First-principles data

HfNi4Pd [F-43m, #216]; r²SCAN; electric field gradient Vzz at Hf: 0.00 ×10²¹ V/m²; electric field gradient Vzz at Ni: 0.72 ×10²¹ V/m²; Ni-site field-gradient asymmetry parameter: 0.00; absolute value of eQV_zz/h at the nickel nucleus: 2.81 MHz; frequency of the uppermost Ni NQR line: 1.40 MHz; electric field gradient Vzz at Pd: 0.00 ×10²¹ V/m²